First-principles data

| crystal | space group | functional | square-wire resistivity ρ (w = 8 nm, T = 300 K) [micro-ohm cm] |
|---|---|---|---|
| Nb3Ge2 | P4/mbm | PBEsol | 59.2 |